DFT results

crystal, symmetry, method, result
Pd7Ag5, Pmm2, DFT-r2SCAN, formation energy relative to the convex hull 10 meV/atom; atomization energy per atom 3.64 eV per atom; DOS(E_F) 0.70 per eV per atom; band-structure Sommerfeld coefficient γ_band 19.8 mJ/(mol K²); ρ 11.25 g cm⁻³
Ni₂Sn, P6₃/mmc, DFT-r2SCAN, formation energy relative to the convex hull 84 meV/atom; atomization energy per atom 4.28 eV per atom; DOS(E_F) 0.60 per eV per atom; band-structure Sommerfeld coefficient γ_band 4.26 mJ/(mol K²); ρ 9.61 g cm⁻³; formation energy E_f calculated with spin–orbit coupling (SOC) -0.093 eV per atom